{"compound": "Ti4CrPd3", "space_group": "P4/mmm", "method": "r²SCAN", "density of states at the Fermi level [per eV per atom]": 0.68}
{"compound": "Au7P10I", "space_group": "P-31m", "system": "calculated at 300 K", "method": "r²SCAN", "lattice thermal conductivity (k_L) [W/mK]": 3.2, "isotopically pure lattice thermal conductivity [W/mK]": 3.2, "κ_L at 100 nm grain size [W/mK]": 2.3, "lattice component of thermal diffusivity [mm²/s]": 1.8, "ρc_v [MJ/(m³ K)]": 1.74, "anharmonic linewidth/frequency (heat-capacity-weighted, %)": 1.5}
{"compound": "ZnRh2Mg8", "space_group": "C2/m", "method": "r²SCAN", "Rh 4d electron count per atom (filled states)": 9.0, "centre of gravity of the occupied Rh 4d states with respect to the Fermi energy [eV]": -2.16, "Zn 3d electron count per atom (filled states)": 10, "centre of gravity of the occupied Zn 3d states with respect to the Fermi energy [eV]": -7.38}
{"compound": "Al2GaN3", "space_group": "C2/m", "system": "neutral nitrogen-site vacancy (site 1 of 4), 48-atom cell, μ_i = μ_i(pure element)", "method": "r²SCAN+D4", "remark": "doubtful: it includes the strain energy of another functional's geometry", "E_f [eV]": 5.49}
{"compound": "TiRhSi", "space_group": "Pnma", "system": "(100) surface, ending in Ti over Rh", "method": "r²SCAN", "surface energy γ [J/m^2]": 2.52}
{"compound": "Al2AuPd3Mg4", "space_group": "C2", "method": "EAM (force field)", "remark": "doubtful: it relaxed to a cell whose proportions differ from the given one's by over 8%", "volume per atom [Å³ per atom]": 19.4}
{"compound": "LuB2C2", "space_group": "P4/mbm", "system": "CB electrons", "method": "HSE06 with spin–orbit coupling", "Seebeck coefficient S at T = 300 K and doping concentration 1e+18 cm⁻³ [uV/K]": -4, "Seebeck coefficient S at T = 300 K and doping concentration 1e+19 cm⁻³ [uV/K]": -4, "Seebeck coefficient S at T = 300 K and doping concentration 1e+20 cm⁻³ [uV/K]": -4, "Seebeck coefficient S at T = 300 K and doping concentration 1e+21 cm⁻³ [uV/K]": -4}
{"compound": "BaPdAgSb2", "space_group": "P4/nmm", "method": "r²SCAN+rVV10", "Sb 5s electron count per atom (filled states)": 1.7, "centre of gravity of the occupied Sb 5s states with respect to the Fermi energy [eV]": -9.51, "Sb 5p electron count per atom (filled states)": 3.9, "centre of gravity of the occupied Sb 5p states with respect to the Fermi energy [eV]": -2.99}
{"compound": "Ba3Al3As5", "space_group": "R-3c", "method": "r²SCAN with spin–orbit coupling", "valence-band spin-splitting energy [meV]": 0.00, "valence-band spin-splitting constant [eV Å]": 0.00, "spin-orbit-induced spin splitting in the conduction band [meV]": 0.00, "SOC-induced spin-splitting parameter α (conduction band) [eV Å]": 0.00}
{"compound": "Fe2Sc3Si3", "space_group": "Cmcm", "method": "r²SCAN", "mean Fe spin magnetic moment including the spin polarization it induces [Bohr magnetons]": 1.27}
{"compound": "ferric sulfide", "space_group": "Cc", "method": "r²SCAN+rVV10", "calculated band gap [eV]": 0.94}
{"compound": "InNiSc", "space_group": "Pmma", "method": "r²SCAN", "volume per atom [Å³ per atom]": 17.8}
{"compound": "amorphous B55Zr21Si18Al6 oxynitride with 39% N", "method": "r²SCAN with HSE06's shift", "remark": "a learned potential made the glass", "calculated Tauc bandgap E_g [eV]": 3.814, "index of refraction at 633 nm": 1.889}
{"compound": "SiAs4Te7", "space_group": "P-3m1", "method": "r²SCAN+D4", "calculated band gap [eV]": 0.20}
{"compound": "La3CuAl3", "space_group": "C2/m", "method": "r²SCAN", "La 5d electron count per atom (filled states)": 2.4, "centre of gravity of the occupied La 5d states with respect to the Fermi energy [eV]": -1.61, "La 4f electron count per atom (filled states)": 0.1, "centre of gravity of the occupied La 4f states with respect to the Fermi energy [eV]": -1.11, "Cu 3d electron count per atom (filled states)": 9.7, "centre of gravity of the occupied Cu 3d states with respect to the Fermi energy [eV]": -3.11}
{"compound": "AlGa2Ni2 (11-20)", "space_group": "P-3m1", "system": "slab thickness = 8.0 Å", "method": "MACE-MPA-0 (machine-learned potential)", "surface energy γ [J/m^2]": 1.32}